First-principles data

CsTi3GaSb4 [P6/mmm] by r2SCAN+rVV10 => volume of the conventional unit cell (9 atoms) 254.5 Å³
ScPt2Si2 [C2/m] by r2SCAN+SOC => volume of the conventional unit cell (10 atoms) 164.5 Å³
KBiSSe [R3m] by PET-MAD-S 1.6 (machine-learned potential) => volume of the conventional unit cell (hexagonal axes) 348.3 Å³, number of formula units Z 3
MnP-type palladium monogermanide by PET-MAD-S 1.6 (machine-learned potential) => volume of the conventional unit cell (8 atoms) 129.7 Å³, volume per atom 16.21 Å³
InMo3Se6 [P-62m] by r2SCAN => volume of the conventional unit cell 245.1 Å³, number of formula units Z 1
Ti2FeIr2PdGa2 [P-4m2] by MACE-MPA-0 (machine-learned potential) => volume of the conventional unit cell 113.7 Å³, number of atoms in the cell 8
orthorhombic SRO by r2SCAN => volume of the conventional unit cell 242.6 Å³, number of atoms in the cell 20, volume per atom 12.13 Å³
CaAl2SnO6 [R32] by r2SCAN => volume of the conventional unit cell (hexagonal axes) 299.5 Å³, number of atoms in the cell 30
BaSiGe [P213] by r2SCAN => volume of the conventional unit cell (Z = 4) 319.5 Å³
ZnIn4P4Se [R3m] by r2SCAN => volume of the conventional unit cell (hexagonal axes, Z = 3) 757.0 Å³
TaVNi [Amm2] by r2SCAN => volume of the conventional unit cell (24 atoms) 329.8 Å³
NiPt [P2/m] by r2SCAN => volume of the conventional unit cell 158.4 Å³, number of formula units Z 6
AlPb [C2/m] by PBEsol => volume of the conventional unit cell (Z = 4) 190.8 Å³
Bi2Sb2STe2Se3 [Cm] by PET-MAD-S 1.6+D3(BJ) (machine-learned potential) => volume of the conventional unit cell 589.2 Å³, number of formula units Z 2
Ba4Pt2ZnCuSb4 [Imm2] by BEEF-vdW => volume of the conventional unit cell (Z = 2) 745.6 Å³
beta-silicon nitride by r2SCAN => volume of the conventional unit cell 145.6 Å³, number of atoms in the cell 14, volume per atom 10.40 Å³
Al5N2PAs2 [R3m] by PBEsol => volume of the conventional unit cell (hexagonal axes) 507.3 Å³, number of atoms in the cell 30
LiAgGa2Te4 [I-4] by PET-MAD-S 1.6+D3(BJ) (machine-learned potential) => volume of the conventional unit cell 472.8 Å³, number of formula units Z 2
spinel MgV2O4 by CHGNet 0.3.0 (machine-learned potential) (remark: not the ground state) => volume of the conventional unit cell (Z = 8) 631.2 Å³
PtAuAg2 [R3m] by EAM (force field) => volume of the conventional unit cell (hexagonal axes, Z = 3) 195.2 Å³
potassium lutetium sulfide [R-3m] by PBE => volume of the conventional unit cell (hexagonal axes) 301.3 Å³, number of atoms in the cell 12
layered perovskite strontium orthotitanate by vdW-DF-cx => volume of the conventional unit cell 189.8 Å³, number of atoms in the cell 14
NbMo3 [Pm-3n] by PBEsol => volume of the conventional unit cell 129.0 Å³, number of formula units Z 2
MgPd3Ga2 [P-3m1] by r2SCAN => volume of the conventional unit cell (Z = 1) 88.86 Å³, volume per atom 14.81 Å³
Y2ZnCrO6 [P21/c] by PBE+U => volume of the conventional unit cell 228.8 Å³, number of atoms in the cell 20, volume per atom 11.44 Å³
tetragonal zirconium trialuminide by rev-vdW-DF2 => volume of the conventional unit cell 277.1 Å³, number of formula units Z 4
Li2CaLuMgAlN4 [P21/c] by r2SCAN => volume of the conventional unit cell (40 atoms) 450.4 Å³
Ni5Pt3Sn8 [C2/m] by PET-OMat-S (machine-learned potential) => volume of the conventional unit cell (32 atoms) 602.8 Å³
Na5Mn5P4N [Pmmn] by r2SCAN => volume of the conventional unit cell 535.2 Å³, number of atoms in the cell 30
SrW2S6 [C2/m] by PBEsol => volume of the conventional unit cell 415.5 Å³, number of atoms in the cell 18
C16H13NO4S [P-1] by r2SCAN+rVV10 => volume of the conventional unit cell (70 atoms) 671.3 Å³, volume per atom 9.590 Å³
Ba2OHI [C2/m] by PBEsol => volume of the conventional unit cell 548.8 Å³, number of atoms in the cell 20